Computed values

With r²SCAN, we obtain for tetragonal La₄ScMg (P4/mmm) a magnetisation of 0.015 T and a spin polarisation at Fermi level of 19 %.